When HgAl2Te4 in No. 82 is calculated with r²SCAN, the unit cell volume is 461.3 Å³ and the number of formula units Z is 2. When S in No. 152 is calculated with rSCAN, the unit cell volume is 81.45 Å³ and the number of atoms in the cell is 3. We ran PET-OMat-S (machine-learned potential) on Cu8Al in No. 139 and found that its unit cell volume (Z = 2) is 217.0 Å³. We ran DFT-LDA on InB4Sb5 in No. 44 and found that its unit cell volume (20 atoms) is 399.2 Å³ and its volume per atom is 19.96 Å³. We ran GGA-PBEsol on BeCdHgS3 in No. 8 and found that its unit cell volume is 249.7 Å³ and its number of formula units Z is 2. We ran r²SCAN on GeC in No. 160 and found that its unit cell volume (hexagonal axes, Z = 27) is 644.1 Å³. When Co2NiCu in No. 187 is calculated with SevenNet-0 (machine-learned potential), the unit cell volume is 44.81 Å³, the number of atoms in the cell is 4 and the volume per atom is 11.20 Å³. When TiPtPb in No. 216 is calculated with r²SCAN, the unit cell volume is 249.4 Å³ and the number of atoms in the cell is 12. When RbAgSe in No. 129 is calculated with r²SCAN+SOC, the unit cell volume (6 atoms) is 169.7 Å³. When AlVTe2O8 in No. 14 is calculated with GGA-PBE, the unit cell volume (Z = 4) is 672.0 Å³. We ran PET-MAD-S 1.6 (machine-learned potential) on Sc2PSe in No. 59 and found that its unit cell volume (8 atoms) is 157.1 Å³. We ran SevenNet-l3i5 (machine-learned potential) on TiPtSi2 in No. 31 and found that its unit cell volume is 125.5 Å³, its number of atoms in the cell is 8 and its volume per atom is 15.68 Å³. We ran r²SCAN on MnTi3N4 in No. 123 and found that its unit cell volume (8 atoms) is 75.84 Å³. We ran r²SCAN on Co4Ni5Cu in No. 8 and found that its unit cell volume is 213.9 Å³ and its number of atoms in the cell is 20. We ran MACE-MPA-0 (machine-learned potential) on In2SbBi in No. 160 and found that its unit cell volume (hexagonal axes) is 452.0 Å³ and its number of formula units Z is 3. When Ti in Fm-3m is calculated with spline MEAM (force field), the unit cell volume is 71.30 Å³, the number of atoms in the cell is 4 and the volume per atom is 17.83 Å³. We ran PET-OMAD-S (machine-learned potential) on KCdBiCl6 in No. 149 and found that its unit cell volume (Z = 1) is 278.7 Å³. When gamma′-Ni3Al in No. 221 is calculated with MEAM (force field), the unit cell volume (4 atoms) is 45.50 Å³. When PtSe in No. 194 is calculated with mBEEF, the unit cell volume (4 atoms) is 72.06 Å³ and the volume per atom is 18.01 Å³. We ran GGA-PBE on YAgIn in No. 107 and found that its unit cell volume (Z = 2) is 141.1 Å³ and its volume per atom is 23.52 Å³. We ran r²SCAN on Ti2CuGe4 in No. 63 and found that its unit cell volume (28 atoms) is 430.1 Å³. We ran PET-OMAD-S (machine-learned potential) on Sn4GeC3 in No. 215 and found that its unit cell volume is 149.8 Å³ and its number of atoms in the cell is 8. When NaScAg2Cl6 in No. 146 is calculated with GGA-PBEsol, the unit cell volume (hexagonal axes) is 692.8 Å³ and the number of atoms in the cell is 30. When SnSi3 in No. 115 is calculated with MACE-MPA-0 (machine-learned potential), the unit cell volume (4 atoms) is 95.91 Å³ and the volume per atom is 23.98 Å³.